[r2SCAN+SOC] monoclinic Na2CrZrSe4 (space group #10): magnetic anisotropy constant K = 0.034 MJ/m³, magnetocrystalline energy = 0.038 meV per magnetic atom, anisotropy field B_a = 0.33 T, dimensionless magnetic hardness (κ) = 0.80, upper bound on (BH)_max = 13 kJ/m³, spin contribution to the magnetization = 0.26 T
[r²SCAN] tetragonal LaRuSi (space group #129): phonon energy ħω below which 50% of the resistivity ρ(77 K) arises = 11 meV
[r2SCAN with HSE06 band edges] cubic Mg2Si, Sc on the Mg site (remark: further charges may be stable): (+1/0) thermodynamic transition level above the valence band edge = 0.55 eV, (+1/0) thermodynamic transition level below the conduction band edge = 0.01 eV
[r²SCAN] monoclinic In2GaF8 (space group #12): C11 = 207 GPa, C12 = 43.2 GPa, C13 = 94.0 GPa, C22 = 208 GPa, C23 = 70.7 GPa, C33 = 136 GPa
[r²SCAN] monoclinic CsMgVO4 (space group #11): volume per atom = 20.3 Å3/atom
[r2SCAN+U shifted to the HSE06 gap] NaBaMoF6 (space group P312): long-wavelength index of refraction = 1.49, electronic contribution to the dielectric constant = 2.22, index of refraction at 589 nm = 1.50, static electronic birefringence = 0.002, birefringence value (Δn) at λ = 589 nm = 0.001, reciprocal dispersive power = 64
[r²SCAN] monoclinic Y6IrSe5 (space group #12): ρ × λ (worst axis) = 50.4 ×10⁻¹⁶ Ω m²
[HSE] cubic Pb2Lu2O7 (space group #227): total magnetic moment per atom = 0.00 μB/atom
[r²SCAN] tetragonal Ba2C (space group #123): volume per atom = 43.9 Å3/atom
[r2SCAN with HSE06 band edges] zircon-type ScPO4, Zr on the Sc site (remark: further charges may be stable): zero-phonon line for hole capture in charge state 0 = 5.55 eV, reorganization energy for hole capture by the q = 0 defect = 0.66 eV, average phonon energy for hole capture in charge state 0 = 103 meV, lower limit on the Huang–Rhys factor for hole capture by a center of charge 0 = 6.4, photoluminescence peak energy for radiative recombination of a valence-band hole with the defect in charge state 0 = 4.89 eV
[r2SCAN+rVV10] MoSeTe on PtTeSe: interlayer binding energy = 16.6 meV/Å², separation between the two sheets = 3.62 angstrom, dipole-induced potential step at the interface = -0.309 eV
[r2SCAN+rVV10 shifted to the HSE06 gap] monoclinic ZnInGaTe2S2 (space group #5): n (E ∥ b, λ = 589 nm) = 2.89, n (λ = 589 nm, E at 20° to c) = 2.98, refractive index at 589 nm in a direction 64° from the a axis = 3.06
[r²SCAN] rhombohedral Sc2CoNi3 (space group #166): ΔE_f = -0.39 eV atom⁻¹
[HSE] monoclinic C9H7NO2 (space group #4): calculated smallest direct gap = 3.67 eV, calculated band gap including spin-orbit coupling = 3.67 eV
[r²SCAN] IrSn2 (space group Fm-3m), (111) surface, ending in Sn over Ir: surface energy per unit area = 0.82 J m-2
[PET-OMAD-S+D3(BJ) (machine-learned potential)] monoclinic WAlO4 (space group #12) (remark: without LO-TO splitting): highest-frequency Γ mode without LO–TO splitting = 876 cm-1
[r²SCAN] LaRhSi (space group P4/nmm), (001) surface: surface energy per unit area = 0.40 J m-2
[r²SCAN] orthorhombic TiPd2 (space group #71): DOS within ~0.2 eV of E_F = 0.501 states/eV per atom, average Fermi velocity = 4.110 10⁵ m/s
[r2SCAN+DMFT at 1000 K with a fixed double counting] NiV3O6 (space group R3), double counting: fixed, kelvin: 1000: percentage of magnetic-ion-derived states at the poorer edge of the DMFT gap E_g, reported as 0 if E_g is zero or set by a wide band = 0.00 %
[HSE] Ge2TeSe4S2 (space group C2), on the lattice of Sn2TeSe4S2: calculated lowest direct bandgap = 1.386 eV
[optB86b-vdW] CsSmGeSe4 (space group P212121): ΔE_f = -1.19 eV atom⁻¹
[r2SCAN, Reuss's bound at 300 K] rock-salt BaO (space group Fm-3m): bulk modulus (Reuss bound) at 300 K calculated with r²SCAN = 71.5 GPa [expt.: bulk modulus 74.06 GPa (298 K, isothermal)]
[HSE] monoclinic ZnSi (space group #11) (remark: doubtful: it includes the strain energy of another functional's geometry): ΔE_f = 0.24 eV atom⁻¹
[r2SCAN+U] monoclinic Co3Nb(PO4)4 (space group #6): Pugh ratio (K/G) = 1.25, longitudinal sound velocity v_L = 5.35 km/s, speed of sound (transverse waves) = 3.33 km/s, average sound velocity = 3.67 km/s, Debye temperature = 479 K, minimum lattice thermal conductivity = 1.3 W/(m K)
[r²SCAN] triclinic ordered KIn0.5Ga0.5S2 (space group #1), 2:2 superlattice (remark: doubtful: the cells may differ in a second way, such as a distortion that only some of them made, so their differences needn't come from the stated change): harmonic mean of the directional hole effective masses = 1.214 m_e
[r2SCAN+rVV10] tetragonal Sr4LaTe5 (space group #87): volume per atom = 36.0 Å3/atom
[r²SCAN] tetragonal Sc2MnFe5B2 (space group #127): n(Sc 3d) per atom summed over filled states = 2.0, barycentre of the filled part of the Sc 3d band referenced to the Fermi energy = -2.28 eV, n(Mn 3d) per atom summed over filled states = 5.8, barycentre of the filled part of the Mn 3d band referenced to the Fermi energy = -1.91 eV, n(Fe 3d) per atom summed over filled states = 6.8, barycentre of the filled part of the Fe 3d band referenced to the Fermi energy = -2.51 eV
[GGA-PBEsol] Ag5PdAl9 (space group R3), +2.4% biaxial strain in the (10-10) plane: DOS within ~0.4 eV of E_F = 0.299 states/eV per atom, energy difference ΔE with respect to the unstrained lattice = 9.373 meV atom⁻¹, mean in-plane stress σ_∥ (positive = tensile) = 3.440 GPa
[r²SCAN] triclinic Sm2Mo4O15 (space group #2) (remark: 4f levels left out): calculated smallest direct gap = 2.87 eV
[r2SCAN+SOC] monoclinic Ta2O5 (space group #12), holes: S at carrier concentration 1e+18 cm⁻³ and T = 600 K = 752 uV/K, S at carrier concentration 1e+19 cm⁻³ and T = 600 K = 554 uV/K, S at carrier concentration 1e+20 cm⁻³ and T = 600 K = 357 uV/K, S at carrier concentration 1e+21 cm⁻³ and T = 600 K = 172 uV/K
[r²SCAN] monoclinic BaNi2Ga2 (space group #14): plasma energy ħω_p = 2.16 eV, RMS Fermi velocity = 2.62 ×10⁵ m/s, product of electrical resistivity ρ and carrier mean free path λ = 30.1 ×10⁻¹⁶ Ω m², lowest plasma frequency ω_p = 1.70 eV, Drude plasma energy (maximum over directions) = 2.55 eV, ρ × λ (best axis) = 23.6 ×10⁻¹⁶ Ω m²
[HSE] melt-quenched amorphous Nb28.57O71.43 (at.%), W on the Nb site, mean value for the sites sampled (remark: this method missed its lab check; a learned potential made the glass; only 2 of 6 sites gave a value): vertical charge transition level above the VBM, charge -1 to 0 = 3.81 eV, vertical CTL (-1 → 0) depth from the CBM = 0.53 eV